First-principles data

Boltzmann equation in PET-MAD, on a structure that the potential relaxed and DFT didn't, with Ta's mass set to 92.9 gives Na₂TaNbO₄ [P-6m2] (temperature: 300, mass of: Ta, mass: 92.9) a coherence fraction κC/κL at 300 K (MLIP, BTE, one element's mass changed) of 0.46 %, a Γ_4ph/Γ_total of heat-carrying modes (300 K, MLIP-based BTE, modified mass for one element) of 7.0 %, a phonon MFP at 50% κL accumulation at 300 K from the MLIP-based BTE with the atomic mass of one element modified of 48.0 nm, a lattice thermal conductivity along the a axis at 300 K from the Boltzmann transport equation using a machine learning interatomic potential, with the mass of one element altered of 40.73 W/(m K), a κL along b at 300 K (BTE, MLIP, one element's mass modified) of 40.73 W/(m K) and a c-axis lattice thermal conductivity κl at T = 300 K from Boltzmann transport with a machine-learning force field (MLFF) and a modified mass for one atomic species of 9.90 W/(m K).